With DFT (LDA), we obtain for LiAg (space group R-3m) a conventional cell volume (hexagonal axes) of 85.21 Å³ and a number of atoms in the cell of 6. Calculations on Ag$_{5}$Sb$_{4}$O$_{12}$ (space group R3m, rhombohedral) with DFT (r2SCAN) yield a conventional cell volume (hexagonal axes) of 844.2 Å³ and a number of atoms in the cell of 63. Calculations on CoNiAl (space group P3m1, trigonal) with DFT (r2SCAN) (remark: doubtful) yield a unit cell volume (Z = 2) of 71.93 Å³ and a volume per atom of 11.99 Å³. Calculations on HfW (space group Cmmm, orthorhombic) with DFT (PBEsol) yield a unit-cell volume (4 atoms) of 71.35 Å³. Calculations on WSnTe$_{4}$ (space group Imma, orthorhombic) with DFT (PBEsol) yield a unit cell volume (24 atoms) of 744.4 Å³ and a volume per atom of 31.01 Å³. Calculations on BaSrPrNbO$_{6}$ (space group P$\bar{1}$, triclinic) with HSEsol yield a unit cell volume (20 atoms) of 301.0 Å³. With DFT (r2SCAN), we obtain for SrO3 (space group Aea2) a unit-cell volume of 228.0 Å³ and a number of formula units Z of 4. Calculations on La$_{3}$ScN$_{2}$O$_{3}$ (space group Cm, monoclinic) with DFT (r2SCAN) yield a unit cell volume of 318.3 Å³ and a number of atoms in the cell of 18. With r²SCAN+SOC, we obtain for CaLaZn$_{2}$As$_{2}$ (space group P$\bar{3}$m1, trigonal) a volume of the conventional unit cell of 134.7 Å³ and a number of formula units Z of 1. Calculations on NiPdSi (space group P4/nmm, tetragonal) with DFT (r2SCAN) yield a cell volume V (6 atoms) of 75.52 Å³ and a volume per atom of 12.59 Å³. With DFT (PBE), we obtain for LaGe2TaO8 (space group I-4m2) a cell volume V of 312.1 Å³ and a number of formula units Z of 2. With MACE-MPA-0 (machine-learned potential), we obtain for Cu$_{4}$FeAl$_{5}$ (space group P4/mmm, tetragonal) a cell volume V of 128.2 Å³, a number of atoms in the cell of 10 and a volume per atom of 12.82 Å³. With DFT (r2SCAN), we obtain for SrCd$_{2}$ (space group Imma, orthorhombic) a unit-cell volume of 348.1 Å³, a number of formula units Z of 4 and a volume per atom of 29.01 Å³. With PET-OMat-S (machine-learned potential), we obtain for SrCa2Mg6Sb6 (space group P-31m) a volume of the conventional unit cell (15 atoms) of 443.0 Å³. Calculations on Ti2V2AlC2N (space group P63/mmc) with DFT (r2SCAN) yield a conventional cell volume (Z = 2) of 173.6 Å³. With r²SCAN+rVV10, we obtain for RhTi$_{2}$Se$_{6}$ (space group C2/m, monoclinic) a unit cell volume of 390.4 Å³ and a number of formula units Z of 2. With DFT (PBEsol), we obtain for SnPbGeSi (space group I2$_{1}$2$_{1}$2$_{1}$, orthorhombic) a volume of the unit cell (Z = 4) of 459.7 Å³ and a volume per atom of 28.73 Å³. With hybrid DFT (HSE06), we obtain for Ba$_{4}$Ga$_{6}$Al$_{8}$SiGe (space group I$\bar{4}$2m, tetragonal) a cell volume of 905.1 Å³ and a number of atoms in the cell of 40. Calculations on BePbN2 (space group I-42d) with HSE03 yield a unit cell volume of 187.8 Å³ and a number of formula units Z of 4. Calculations on MgBe$_{2}$Te$_{3}$ (space group Cmc2$_{1}$, orthorhombic) with hybrid DFT (HSE06) yield a unit cell volume (24 atoms) of 615.6 Å³. Calculations on Hf2VS3Te3 (space group P3m1) with rVV10 yield a conventional cell volume of 228.4 Å³ and a number of atoms in the cell of 9. Calculations on Nb2CoRu3 (space group Cmmm) with DFT (PBEsol) yield a cell volume V of 169.2 Å³ and a number of formula units Z of 2. Calculations on zircon-type HfSiO$_{4}$ with DFT (PBE) yield a unit cell volume of 265.7 Å³ and a number of formula units Z of 4. Calculations on CuNi$_{5}$Br$_{12}$ (space group C2/m, monoclinic) with r²SCAN+U+rVV10 yield a unit-cell volume of 852.8 Å³ and a number of formula units Z of 2. With vdW-DF-cx, we obtain for Al2W3O12 (space group Pbcn) a unit cell volume of 1053 Å³ and a number of formula units Z of 4. Calculations on BaSrPd3P3 (space group Immm) with DFT (r2SCAN) yield a unit-cell volume of 637.8 Å³ and a number of atoms in the cell of 32. Calculations on La2ZnPbSi2 (space group Imm2) with MACE-MPA-0 (machine-learned potential) (remark: doubtful: it relaxed to a cell whose proportions differ from the given one's by over 8%) yield a conventional cell volume of 298.5 Å³, a number of atoms in the cell of 12 and a volume per atom of 24.88 Å³. Calculations on NaCoFeF$_{6}$ (space group P4$_{2}$nm, tetragonal) with PBE+U yield a unit cell volume of 229.1 Å³ and a number of atoms in the cell of 18. Calculations on HfZrMg$_{10}$ (space group C2/m, monoclinic) with hybrid DFT (HSE06) yield a unit cell volume of 532.1 Å³ and a number of formula units Z of 2. Calculations on Ta12Nb12In7C12 (space group P-6m2) with DFT (r2SCAN) yield a unit cell volume (Z = 1) of 650.2 Å³ and a volume per atom of 15.12 Å³. With RPBE, we obtain for marcasite-type CoAs$_{2}$ a volume of the conventional unit cell of 96.05 Å³ and a number of atoms in the cell of 6. With rigid-ion Morse (force field), we obtain for Mg$_{3}$CoSi$_{2}$O$_{8}$ (space group Pmc2$_{1}$, orthorhombic) a unit cell volume (Z = 2) of 296.7 Å³.